Calculated properties

| compound | symmetry | functional | remark | formation energy [eV per atom] | experiment |
|---|---|---|---|---|---|
| Al3Pd2Sm | P6/mmm | vdW-DF-cx | - | -0.85 | - |
| CoVB | P-62m | r²SCAN | - | -0.55 | - |
| PbSr2Se3 | Immm | r²SCAN+rVV10 | - | -1.81 | - |
| CaLa2Pd9 | R-3m | r²SCAN | - | -0.69 | - |
| NiTi2HfSi4 | Pm | r²SCAN | - | -0.56 | - |
| Cs3Na2LaF9 | P-3m1 | r²SCAN | - | -3.12 | - |
| Ag4Sc3 | I4/mmm | r²SCAN | - | -0.25 | - |
| AgMgScY | F-43m | r²SCAN | - | -0.12 | - |
| Ba2YPd3Sb4 | P-4m2 | r²SCAN+rVV10 | - | -0.98 | - |
| C17H12ClNO | P-1 | r²SCAN+rVV10 | - | -0.08 | - |
| MnPd15Au4 | P4/mmm | r²SCAN | - | -0.12 | - |
| Tl7Bi | I4/mmm | r²SCAN | - | -0.01 | Tl7Bi (phase not stated): formation enthalpy = -23 kJ/mol, or -0.03 eV/atom (298 K) |
| IrNi5Ti6 | C2/m | r²SCAN | - | -0.47 | - |
| CsBiSe2 | R-3m | r²SCAN+rVV10 | - | -0.92 | - |
| AlOsMn | P4/nmm | HSE06 | doubtful: it includes the strain energy of another functional's geometry | 0.38 | - |
| RuCaSi | P4/nmm | r²SCAN | - | -0.72 | - |
| aluminum vanadate | Cmcm | r²SCAN | - | -2.84 | - |
| CoNiTe3 | R-3 | r²SCAN+rVV10 | - | -0.18 | - |
| CaTaWC | Cmcm | r²SCAN | - | -0.32 | - |
| K2Au2SeS5 | C2 | TPSS | doubtful: it includes the strain energy of another functional's geometry | -0.40 | - |
| CaBPO5 | P3221 | LDA | - | -3.05 | - |
| Na2SiTeO6 | R3 | r²SCAN+D3(BJ) | - | -2.02 | - |
| Ba2Pt8Ge | Amm2 | r²SCAN | - | -0.67 | - |
| MnHgLi2Cl6 | R3 | r²SCAN+U | - | -1.52 | - |
| CeLi3Br6 | C2 | r²SCAN+U | - | -1.91 | - |
| PbBeSb2 | I-42d | r²SCAN | - | 0.05 | - |
| CuTlSe2 | I-42d | vdW-DF2 | - | -0.24 | formation enthalpy = -97.91 kJ/mol, or -0.2537 eV/atom (298 K, EMF) |
| Ti4Fe6O15 | P-1 | r²SCAN+U | - | -2.40 | - |
| Ba4As2O | I4mm | r²SCAN | - | -1.79 | - |
| Ni10Ge2BTe3 | Amm2 | r²SCAN | - | -0.17 | - |
| Al3Ag2 | Immm | r²SCAN | - | -0.01 | - |
| InZrHf2 | P4/mmm | AM05 | - | -0.13 | - |